Calculated properties

* Sc6Te2S3 (space group C2/m): r2SCAN magnetic moment 0.00 μB/formula unit
* Na2Ta3B8 (space group R-3m): r2SCAN magnetic moment 0.00 μB/formula unit
* La2FeTiAsN3 (space group P4/nmm): r2SCAN magnetic moment 0.00 μB per formula unit
* CrWN2 (space group R3m): HSE06 (remark: not the ground state) magnetic moment 3.36 μB per formula unit
* NiTi2O5 (space group Cmcm): r2SCAN total spin moment 0.00 μB per formula unit
* HfTa4MoAs6 (space group P3m1): r2SCAN net moment 0.00 μB/formula unit
* CdMnTe2 (space group I-42d): r2SCAN (remark: not the ground state) magnetic moment 5.0 μB/formula unit
* Cs2PuV3F12 (space group C2/m): r²SCAN+U total magnetic moment 13.00 μB per formula unit
* Ba(OH)Br (space group Pnma): r2SCAN net moment 0.00 μB/formula unit
* Cs2RbAu3 (space group P-3m1): r2SCAN total spin moment 0.00 μB/formula unit
* Fe3Zn (space group Pm-3m): HISS magnetic moment 8.93 μB/formula unit
* YNi4B (space group P6/mmm): PBEsol total spin moment 0.00 μB/formula unit